Computed values

r2SCAN meta-GGA predicts that Ca4Ag2AuIn (space group R-3m) has a states at Fermi level with spin-orbit coupling of 0.45 per eV per atom. r2SCAN+rVV10 with HSE06 band edges predicts that Se(Zn) in ordered ZnTe0.5Se0.5 (space group I-42d) has a zero phonon line (hole capture at charge -1) of 1.48 eV, a relaxation energy (hole capture at charge -1) of 0.86 eV, a mean phonon energy (hole capture at charge -1) of 12 meV, a lower bound on the Huang Rhys factor (hole capture at charge -1) of 71.9, a classical barrier to nonradiative capture (hole capture at charge -1) of 0.11 eV and an emission peak if radiative (hole capture at charge -1) of 0.62 eV. r2SCAN meta-GGA predicts that Ti2Se (space group Pnma) has a mean on site force constant (Ti) of 147 N/m and a mean on site force constant (Se) of 189 N/m. r2SCAN meta-GGA gives Ba3Sc2O5F2 (space group I4/mmm) a vibrational free energy (50 K) of 48 meV/atom, a vibrational free energy (100 K) of 45 meV/atom, a vibrational free energy (200 K) of 31 meV/atom, a vibrational free energy (298 K) of 8 meV/atom, a vibrational free energy (600 K) of -103 meV/atom and a vibrational free energy (1000 K) of -307 meV/atom. r2SCAN meta-GGA predicts that orthorhombic-I ZrO2 has a rms displacement along one axis at 298 K (Zr) of 0.054 Å and a rms displacement along one axis at 298 K (O) of 0.069 Å. DFT (PBEsol) predicts that Sr2Ca2Bi2S (space group I4/mmm) (remark: doubtful) has a mean electron effective mass of 0.22 electron masses. r2SCAN meta-GGA gives monoclinic BiScO3 (temperature: 600 K) a cubic forces at classical thermal displacements percent of harmonic of 21, a four phonon percent of heat carrying phonons scattering of 24 and a tunnelling percent of conductivity of 43. r2SCAN+rVV10 shifted to the HSE06 gap gives K2PmDySe4 (space group P2/m) a refractive index at long wavelengths of 2.29, an electronic permittivity of 5.26, a refractive index at 589 nm of 2.45, a birefringence at long wavelengths of 0.135, a birefringence at 589 nm of 0.188 and an onset of direct absorption at 1 per μm of 3.31 eV.